Calculated properties

* TaVBr6 (P-31m): HSE06 calculated E_gap 1.14 eV
* half-Heusler TiRhSb (F-43m), free carriers (electrons): r2SCAN + SOC (remark: The undoped crystal's own electrons and holes change the coefficient by 10 μV/K or more up to 10¹⁹ per cm³ at 900 K, and the second set's often at heavier doping and lower temperature too. Those values hang on the gap, and on giving electrons and holes the same relaxation time) (PF/τ)_max (300 K) 11 ×10¹⁰ W/(m K² s), (PF/τ)_max (600 K) 40 ×10¹⁰ W/(m K² s), (PF/τ)_max (900 K) 70 ×10¹⁰ W/(m K² s)
* Fe3Ni6Ga (P21/m): r2SCAN Fe 3d partial density of states at the Fermi level per eV per Fe atom 0.57, Ni 3d partial density of states at the Fermi level per eV per Ni atom 0.53, Ga 4s partial density of states at the Fermi level per eV per Ga atom 0.052, Ga 4p partial density of states at the Fermi level per eV per Ga atom 0.22
* Co3CrSe4 (P-43m): r2SCAN shifted to the HSE06 gap direct-transition absorption coefficient α(589 nm) 31 per μm, ideal solar cell efficiency η (thickness L = 0.5 μm, direct absorption) 25.2 %
* C6H8N2 (P21/c): r2SCAN+rVV10 valence-band hole effective mass at an angle of 19° to c 1.3 m₀, b-axis hole effective mass 2.6 m₀, effective mass of holes at 19° to the bc-plane normal 3.5 m₀
* SrTi2Nb2O6 (P4/mmm): r2SCAN+U unscreened Drude plasma energy 1.94 eV, smallest eigenvalue of the unscreened plasma frequency tensor 0.93 eV, lowest plasmon energy 1.03 eV, width of the transparency window above the plasmon 0.00 eV, solar absorptivity of the opaque material 59 %, visible transmittance T_vis at a film thickness of 10 nm 36 %
* 2H-molybdenum disulfide, free carriers (electrons): HSE06 + SOC S (900 K, doping 1e+18 cm⁻³) -762 μV/K, S (900 K, doping 1e+19 cm⁻³) -564 μV/K, S (900 K, doping 1e+20 cm⁻³) -367 μV/K, S (900 K, doping 1e+21 cm⁻³) -176 μV/K
* Ge2VI6 (C2/m): r2SCAN + SOC net spin magnetization 0.11 T